Computed values

We ran r2SCAN+rVV10 on C₁₇H₁₀F₅FeNO (space group P2₁) and found that its field gradient Vzz (N) is -8.13 ×10²¹ V/m², its field gradient's asymmetry (N) is 0.26, its quadrupole coupling size (N) is 4.02 MHz, its highest NQR line (N) is 3.27 MHz, its field gradient Vzz (Fe) is 11.3 ×10²¹ V/m² and its field gradient's asymmetry (Fe) is 0.37.
When AgIr₂Y₅ (space group I4/mcm) is calculated with DFT (r2SCAN), the field gradient Vzz (Ag) is -1.49 ×10²¹ V/m² and the field gradient's asymmetry (Ag) is 0.00.
We ran DFT (r2SCAN) on Pt₂MgSrGe₂ (space group P3̄m1) and found that its field gradient Vzz (Sr) is -2.45 ×10²¹ V/m², its field gradient's asymmetry (Sr) is 0.00, its quadrupole coupling size (Sr) is 18.1 MHz, its highest NQR line (Sr) is 3.01 MHz, its field gradient Vzz (Mg) is 0.97 ×10²¹ V/m² and its field gradient's asymmetry (Mg) is 0.00.
We ran DFT (r2SCAN) on GaPt₆Ba₂B (space group R3̄m) and found that its field gradient Vzz (Ba) is -2.81 ×10²¹ V/m², its field gradient's asymmetry (Ba) is 0.00, its quadrupole coupling size (Ba) is 16.1 MHz, its highest NQR line (Ba) is 8.03 MHz, its field gradient Vzz (Ga) is -11.6 ×10²¹ V/m² and its field gradient's asymmetry (Ga) is 0.00.
We ran DFT (r2SCAN) on CeNi5Sn (space group P63/mmc) and found that its field gradient Vzz (Sn) is -10.6 ×10²¹ V/m² and its field gradient's asymmetry (Sn) is 0.00.
We ran r2SCAN+rVV10 on Ce₅SrP₆ (space group C2/m) and found that its field gradient Vzz (Sr) is -0.16 ×10²¹ V/m², its field gradient's asymmetry (Sr) is 0.90, its quadrupole coupling size (Sr) is 1.15 MHz and its highest NQR line (Sr) is 0.179 MHz.
We ran DFT (r2SCAN) on Pb₂Pd₃As (space group Cmc2₁) and found that its field gradient Vzz (Pb) is -33.5 ×10²¹ V/m², its field gradient's asymmetry (Pb) is 0.98, its field gradient Vzz (As) is 6.28 ×10²¹ V/m², its field gradient's asymmetry (As) is 0.68, its quadrupole coupling size (As) is 47.2 MHz and its highest NQR line (As) is 25.4 MHz.
When LaFe2C3 (space group Cmcm) is calculated with DFT (r2SCAN), the field gradient Vzz (La) is 6.87 ×10²¹ V/m², the field gradient's asymmetry (La) is 0.87, the quadrupole coupling size (La) is 34.2 MHz, the highest NQR line (La) is 6.73 MHz, the field gradient Vzz (Fe) is 6.09 ×10²¹ V/m² and the field gradient's asymmetry (Fe) is 0.13.
When Ga₂Ni₉Sb (space group P4/mmm) is calculated with DFT (r2SCAN), the field gradient Vzz (Ga) is -0.09 ×10²¹ V/m², the field gradient's asymmetry (Ga) is 0.00, the quadrupole coupling size (Ga) is 0.382 MHz, the highest NQR line (Ga) is 0.191 MHz, the field gradient Vzz (Sb) is 4.84 ×10²¹ V/m² and the field gradient's asymmetry (Sb) is 0.00.
We ran DFT (r2SCAN) on Gd₅O₁₀Se₂Cl₃ (space group C2/m) and found that its field gradient Vzz (Se) is -36.6 ×10²¹ V/m² and its field gradient's asymmetry (Se) is 0.10.
When Co₄ZrSc₅ (space group P4/mmm) is calculated with DFT (r2SCAN), the field gradient Vzz (Zr) is -1.84 ×10²¹ V/m², the field gradient's asymmetry (Zr) is 0.00, the quadrupole coupling size (Zr) is 7.83 MHz and the highest NQR line (Zr) is 2.35 MHz.
When C₁₉H₂₀Ru (space group P1̄) is calculated with r2SCAN+rVV10, the field gradient Vzz (Ru) is -8.20 ×10²¹ V/m², the field gradient's asymmetry (Ru) is 0.36, the quadrupole coupling size (Ru) is 91.2 MHz and the highest NQR line (Ru) is 26.7 MHz.
We ran r2SCAN+rVV10 on RbAgZrTe3 (space group P21/m) and found that its field gradient Vzz (Rb) is -1.80 ×10²¹ V/m², its field gradient's asymmetry (Rb) is 0.24, its quadrupole coupling size (Rb) is 5.80 MHz, its highest NQR line (Rb) is 2.93 MHz, its field gradient Vzz (Ag) is 0.91 ×10²¹ V/m² and its field gradient's asymmetry (Ag) is 0.82.
When BiRh₂Ca₂ (space group C2/c) is calculated with DFT (r2SCAN), the field gradient Vzz (Ca) is 2.55 ×10²¹ V/m², the field gradient's asymmetry (Ca) is 0.92, the quadrupole coupling size (Ca) is 2.51 MHz, the highest NQR line (Ca) is 0.490 MHz, the field gradient Vzz (Rh) is -5.62 ×10²¹ V/m² and the field gradient's asymmetry (Rh) is 0.46.
We ran DFT (r2SCAN) on AlNi₅Mg₂B₂ (space group P4/mbm) and found that its field gradient Vzz (Mg) is 0.39 ×10²¹ V/m², its field gradient's asymmetry (Mg) is 0.76, its quadrupole coupling size (Mg) is 1.86 MHz, its highest NQR line (Mg) is 0.511 MHz, its field gradient Vzz (Al) is 0.47 ×10²¹ V/m² and its field gradient's asymmetry (Al) is 0.00.
When PtPd₅Ti₂ (space group Pbam) is calculated with DFT (r2SCAN), the field gradient Vzz (Ti) is 0.49 ×10²¹ V/m², the field gradient's asymmetry (Ti) is 0.27, the quadrupole coupling size (Ti) is 2.93 MHz and the highest NQR line (Ti) is 0.623 MHz.
We ran r2SCAN+rVV10 on C₁₄H₁₄BrNO₄ (space group P2₁) and found that its field gradient Vzz (N) is -3.21 ×10²¹ V/m², its field gradient's asymmetry (N) is 0.11, its quadrupole coupling size (N) is 1.59 MHz, its highest NQR line (N) is 1.23 MHz, its field gradient Vzz (Br) is 74.4 ×10²¹ V/m² and its field gradient's asymmetry (Br) is 0.10.
When RhY₃Si₂ (space group Pnma) is calculated with DFT (r2SCAN), the field gradient Vzz (Rh) is 17.8 ×10²¹ V/m² and the field gradient's asymmetry (Rh) is 0.03.
When Ir₃Ni (space group Imm2) is calculated with DFT (r2SCAN), the field gradient Vzz (Ni) is -1.47 ×10²¹ V/m², the quadrupole coupling size (Ni) is 5.75 MHz and the highest NQR line (Ni) is 2.88 MHz.
When La3Ni (space group Cmcm) is calculated with DFT (r2SCAN), the field gradient Vzz (Ni) is 5.75 ×10²¹ V/m², the quadrupole coupling size (Ni) is 22.5 MHz and the highest NQR line (Ni) is 11.3 MHz.
We ran DFT (r2SCAN) on Chevrel phase Mo₆YbSe₈ and found that its field gradient Vzz (Mo) is -3.13 ×10²¹ V/m², its field gradient's asymmetry (Mo) is 0.86, its quadrupole coupling size (Mo) is 1.66 MHz and its highest NQR line (Mo) is 0.450 MHz.
When AuZr₆Sb₂ (space group P6̄2m) is calculated with DFT (r2SCAN), the field gradient Vzz (Sb) is 3.92 ×10²¹ V/m², the field gradient's asymmetry (Sb) is 0.00, the quadrupole coupling size (Sb) is 51.4 MHz and the highest NQR line (Sb) is 15.4 MHz.
We ran r2SCAN+rVV10 on AlLa₂CaN (space group P4/mmm) and found that its field gradient Vzz (Ca) is -6.53 ×10²¹ V/m², its field gradient's asymmetry (Ca) is 0.00, its quadrupole coupling size (Ca) is 6.44 MHz, its highest NQR line (Ca) is 1.38 MHz, its field gradient Vzz (La) is -25.4 ×10²¹ V/m² and its field gradient's asymmetry (La) is 0.20.
We ran DFT (r2SCAN) on SnPd₄La₂Ge₃ (space group P4̄m2) and found that its field gradient Vzz (La) is 4.34 ×10²¹ V/m², its field gradient's asymmetry (La) is 0.39, its quadrupole coupling size (La) is 21.6 MHz, its highest NQR line (La) is 4.56 MHz, its field gradient Vzz (Sn) is -17.0 ×10²¹ V/m² and its field gradient's asymmetry (Sn) is 0.00.
We ran DFT (r2SCAN) on Sn₄AgRh₃Ba₂ (space group P4̄m2) and found that its field gradient Vzz (Ba) is 2.61 ×10²¹ V/m², its field gradient's asymmetry (Ba) is 0.20, its quadrupole coupling size (Ba) is 14.9 MHz, its highest NQR line (Ba) is 7.50 MHz, its field gradient Vzz (Ag) is 6.41 ×10²¹ V/m² and its field gradient's asymmetry (Ag) is 0.00.
When SnGa₂Ir₂RhY₃ (space group Amm2) is calculated with DFT (r2SCAN), the field gradient Vzz (Rh) is 5.09 ×10²¹ V/m², the field gradient's asymmetry (Rh) is 0.84, the field gradient Vzz (Ga) is 1.82 ×10²¹ V/m², the field gradient's asymmetry (Ga) is 0.39, the quadrupole coupling size (Ga) is 7.53 MHz and the highest NQR line (Ga) is 3.86 MHz.
When NbNaF₅ (space group C2/c) is calculated with DFT (r2SCAN), the field gradient Vzz (Na) is -0.61 ×10²¹ V/m², the field gradient's asymmetry (Na) is 0.86, the quadrupole coupling size (Na) is 1.53 MHz, the highest NQR line (Na) is 0.855 MHz, the field gradient Vzz (Nb) is -11.2 ×10²¹ V/m² and the field gradient's asymmetry (Nb) is 0.42.
When VSi₂O₆ (space group C2/c) is calculated with r2SCAN+U, the field gradient Vzz (V) is 10.1 ×10²¹ V/m², the field gradient's asymmetry (V) is 0.33, the quadrupole coupling size (V) is 12.7 MHz, the highest NQR line (V) is 2.70 MHz, the field gradient Vzz (Si) is 1.89 ×10²¹ V/m² and the field gradient's asymmetry (Si) is 0.06.
We ran r2SCAN+rVV10 on silver(II) fluoride (space group Cmce) and found that its field gradient Vzz (Ag) is -12.6 ×10²¹ V/m², its field gradient's asymmetry (Ag) is 0.11, its field gradient Vzz (F) is 14.0 ×10²¹ V/m² and its field gradient's asymmetry (F) is 0.38.
We ran DFT (r2SCAN) on AgLaO₂ (space group P6₃/mmc) and found that its field gradient Vzz (O) is 7.11 ×10²¹ V/m², its field gradient's asymmetry (O) is 0.00, its quadrupole coupling size (O) is 4.40 MHz and its highest NQR line (O) is 1.32 MHz.
When TaInCoSe₃ (space group P2₁/m) is calculated with DFT (r2SCAN), the field gradient Vzz (Co) is 5.04 ×10²¹ V/m², the field gradient's asymmetry (Co) is 0.86, the quadrupole coupling size (Co) is 51.2 MHz, the highest NQR line (Co) is 10.1 MHz, the field gradient Vzz (In) is -4.06 ×10²¹ V/m² and the field gradient's asymmetry (In) is 0.97.
When MnPO₄F (space group P1̄) is calculated with r2SCAN+U, the field gradient Vzz (P) is -0.67 ×10²¹ V/m², the field gradient's asymmetry (P) is 0.63, the field gradient Vzz (F) is 17.2 ×10²¹ V/m² and the field gradient's asymmetry (F) is 0.45.